Ni$_9$PtGe$_2$ in P4/mmm by r²SCAN -> plasma frequency 3.34 eV, rms Fermi velocity 2.03 ×10⁵ m/s, resistivity times mean free path 12.2 ×10⁻¹⁶ Ω m², lowest plasma frequency 2.98 eV, highest plasma frequency 3.51 eV, resistivity times mean free path along best axis 11.0 ×10⁻¹⁶ Ω m²
Cu$_2$FeCrO$_4$ in P$\bar{3}$m1 by HSE06 -> calculated least direct gap 1.75 eV
Fr3P2Cl9 in P-3m1 by r2SCAN+rVV10 -> field gradient Vzz (P) -3.59 ×10²¹ V/m², field gradient's asymmetry (P) 0.00
film of cubic YNi$_2$(100) on tetragonal TlInSe$_2$(110) by r2SCAN+rVV10 with HSE06 band edges (remark: this method failed a lab check: a barrier's change between two metals on one substrate) -> hole barrier 0.98 eV
chalcostibite CuSbS$_2$ by r2SCAN+rVV10 -> mean Bader basin volume (Cu) 13.2 Å³, mean Bader basin volume (Sb) 21.8 Å³, mean Bader basin volume (S) 23.6 Å³
AuZn$_3$ in P6$_3$/mmc by r²SCAN -> mean Bader basin volume (Au) 20.9 Å³, mean Bader basin volume (Zn) 12.8 Å³
SrY2Zr6N9 in C2/m by r²SCAN -> calculated band gap 0.00 eV
Cr$_3$C in Immm by MS1 -> volume 10.1 Å³ per atom
Nb4W3Mo4 in C2/m, (110) surface, 4.4 Å film by PBEsol -> surface energy 3.10 J/m²
Ca$_2$AsP in P3m1 by r2SCAN+rVV10 shifted to the HSE06 gap -> refractive index at long wavelengths 2.98, electronic permittivity 8.89, refractive index at 589 nm 3.90, birefringence at long wavelengths 1.240, birefringence at 589 nm 2.745, onset of direct absorption at 1 per μm 2.21 eV
LaAgSn in P6$_3$mc by r²SCAN -> field gradient Vzz (La) -0.34 ×10²¹ V/m², field gradient's asymmetry (La) 0.00, quadrupole coupling size (La) 1.70 MHz, highest NQR line (La) 0.365 MHz, field gradient Vzz (Ag) 7.34 ×10²¹ V/m², field gradient's asymmetry (Ag) 0.00
Zr$_2$TaN$_3$ in I4/mmm by r²SCAN -> bulk modulus 286 GPa
MgScAlO$_4$ in Imma by r²SCAN -> elastic constant (C11) 330 GPa, elastic constant (C12) 96.0 GPa, elastic constant (C13) 128 GPa, elastic constant (C22) 349 GPa, elastic constant (C23) 129 GPa, elastic constant (C33) 301 GPa
Ru$_2$Mn in P$\bar{3}$m1 by PBEsol (remark: not the ground state) -> lowest optical phonon at the zone centre (negative if imaginary) -74.34 cm⁻¹
film of tetragonal TiH$_2$(112) on cubic Gd$_3$Ga$_5$O$_{12}$(110) by r2SCAN+rVV10 with HSE06 band edges (remark: this method failed a lab check: a barrier's change between two metals on one substrate; 4f levels left out) -> electron barrier 1.36 eV, hole barrier 3.84 eV
Ti$_3$AlC$_2$ contact to AlGaSb$_2$(001) by r²SCAN -> interface energy 0.89 J/m²